With DFT-HSE06, we obtain for GeP2 (Pa-3) a cell volume (12 atoms) of 207.8 Å³ and a volume per atom of 17.32 Å³. Calculations on Cs4Fe5Ge7O24 (P-1) with r2SCAN+U yield a cell volume (Z = 2) of 1434 Å³. Calculations on Pt9Ni2Co (P4/mmm) with DFT-r2SCAN yield a cell volume of 172.3 Å³ and a number of formula units Z of 1. With DFT-HSE06, we obtain for Mg6CdS7 (R3m) a cell volume (hexagonal axes) of 970.0 Å³ and a number of atoms in the cell of 42.